Simulation summary

| compound | symmetry | system | theory | remark | result |
|---|---|---|---|---|---|
| SrIrBN(100) surface | No. 129 | 13.1 Å film | rMS-RPBEl | - | near-Fermi-level density of states (DOS, window half-width ≈ 0.2 eV) 0.493 states/eV per atom |
| C13H8AgF3N2O3S2 | No. 2 | V_H, site 2i at 0.47 0.64 0.51 | HSE06 | - | (+/0) thermodynamic transition level above the valence band edge 0.28 eV; (+/0) thermodynamic transition level below the conduction band edge 3.13 eV; (0/−) thermodynamic transition level above the valence band edge 2.36 eV; (0/−) thermodynamic transition level below the conduction band edge 1.05 eV |
| cobalt platinum sulfide Co5PtS8 | No. 216 | at 600 K | r²SCAN | - | force from third-order IFCs as % of that from second-order IFCs at classical thermal displacements 24; 100 × τ_4ph⁻¹/τ_total⁻¹ for heat-carrying modes 8; wave-like tunneling share of κL in percent 6 |
| potassium barium uranium oxide K3Ba2UO6 | No. 12 | - | r2SCAN+U | - | C11 127 GPa; C12 55.4 GPa; C13 26.3 GPa; C22 121 GPa; C23 19.5 GPa; C33 81.6 GPa |
| Hf2VAl | P4/mmm | - | PBEsol+SOC | - | calculated bandgap energy 0.0 eV |
| calcium rhodium ruthenium oxide CaRh2RuO6 | No. 146 | - | r²SCAN | - | bulk modulus 193 GPa |
| Y3ZrAl8 intermetallic | No. 156 | - | r²SCAN | - | worst-axis ρ0λ 32.8 ×10⁻¹⁶ Ω m² |
| Fe4Ni intermetallic | No. 166 | (10-11) facet, 6.3 Å film | GGA-PBEsol | - | near-Fermi-level density of states (DOS, window half-width ≈ 0.2 eV) 1.142 states/eV per atom; spin polarization near EF -50.96 %; largest local magnetic moment (spin contribution) 2.764 μB |
| Li2Sr6Cd intermetallic | No. 69 | - | r²SCAN | - | worst-axis ρ0λ 44.9 ×10⁻¹⁶ Ω m² |
| TiPt2Se3Te3 | P31m | - | rev-vdW-DF2 | - | volume per atom 24 Å3/atom |
| lanthanum cobalt palladium phosphide LaCoPdP2 | No. 129 | - | HSE06 | - | calculated bandgap energy 0.0 eV |
| Mg4In3 intermetallic | No. 176 | Si_In, 16.7% Si | TM | - | near-Fermi-level density of states (DOS, window half-width ≈ 0.4 eV) 0.425 states/eV per atom |
| Ba3ZnTiWO9 | P63mc | - | r²SCAN | signs depend on the cell's orientation | Pockels coefficient r33 1.94 pm/V; Pockels coefficient r51 -0.41 pm/V; Pockels coefficient r13 -0.13 pm/V |
| silver iridium oxide AgIrO3 | No. 216 | - | r²SCAN | the magnetic order is undecided | net magnetic moment μ 0.1 μ_B/atom |
| CdZnSeTe | I212121 | at 2 GPa | GGA-PBEsol | - | minimum optical phonon frequency ω_min at the Γ point (imaginary modes negative) 38.86 1/cm |
| Nb2V3Rh intermetallic | No. 194 | - | r²SCAN | - | minimum V–V interatomic distance 2.43 Å; first-neighbor distance r(V–Rh) 2.57 Å; first-neighbor distance r(Nb–V) 2.92 Å |
| rubidium sodium rhenium oxide Rb2Na3ReO6 | No. 12 | Mo_Re | r2SCAN with HSE06 band edges | further charges may be stable | (+/0) thermodynamic transition level above the valence band edge 1.45 eV; (+/0) thermodynamic transition level below the conduction band edge 2.09 eV; (0/−) thermodynamic transition level above the valence band edge 1.63 eV; (0/−) thermodynamic transition level below the conduction band edge 1.91 eV |
| titanium chromium gallium germanide Ti3Cr3GaGe2 | No. 189 | - | r²SCAN | - | volume per atom 15 Å3/atom |
| Ti2AlGe3 | Amm2 | - | r²SCAN | - | C11 252 GPa; C12 105 GPa; C13 52.0 GPa; C22 234 GPa; C23 54.5 GPa; C33 191 GPa |
| francium palladium bromide Fr2PdBr6 | No. 225 | - | r2SCAN+rVV10 shifted to the HSE06 gap | - | direct absorption coefficient at 589 nm 0.71 per μm; ideal solar conversion efficiency of a 0.5 micron thick PV cell without phonon-assisted absorption 14.8 % |
| CeNF | No. 129 | - | r²SCAN | - | me* in the ab plane 15 m_e; conduction-band effective mass along c 15 m_e |
| yttrium scandium oxide YScO3 | No. 185 | V_O, site 6c at 0.36 0 0.44 | r2SCAN with HSE06 band edges | further charges may be stable | (2+/+) thermodynamic transition level above the valence band edge 3.33 eV; (2+/+) thermodynamic transition level below the conduction band edge 1.54 eV; (+/0) thermodynamic transition level above the valence band edge 4.32 eV; (+/0) thermodynamic transition level below the conduction band edge 0.56 eV |
| Y3MnC3 | Cmcm | - | r²SCAN | - | first-step mass gain due to Al uptake 2.6 % |
| strontium copper fluoride SrCuF4 | No. 140 | Cl_F, 1 in 16 | HSE06 | doubtful | calculated largest gap near EF 4.630 eV |